First-principles data

| compound | space group | system | theory | result |
|---|---|---|---|---|
| Pd2PtBi | P4/mmm | - | r2SCAN meta-GGA | (ρλ)_max (worst transport axis) 11.7 ×10⁻¹⁶ Ω m² |
| orthorhombic Cs2 In1 P2 Rb1 | #72 | rubidium antisite on the indium site | HSE06 hybrid DFT | double donor level (+2/+1) above E_v 0.00 eV; double donor level (+2/+1) below E_c 1.55 eV; transition level (+1/−1) above E_v 0.54 eV; transition level (+1/−1) below E_c 1.01 eV; double acceptor level (−1/−2) above E_v 0.83 eV; double acceptor level (−1/−2) below E_c 0.73 eV |